Crystal  Space group  Theory  Minimum over directions of the r2SCAN phonon-limited resistivity ρ at 300 K [μΩ·cm]  Maximum-to-minimum directional resistivity ratio from the r²SCAN functional  r2SCAN electron-phonon resistivity at 77 K in the Ziman approximation [μΩ·cm]  Temperature coefficient of resistivity (TCR) due to electron-phonon scattering at 300 K, calculated with r2SCAN [% per K]  τ<sub>Drude</sub> (300 K, r2SCAN) [fs]  Intraband plasma energy at the r2SCAN level [eV]
tetragonal H<sub>2</sub>Li<sub>2</sub>Pd  I4/mmm  r2SCAN  7.42  18.30  0.79  0.559  42.7  3.25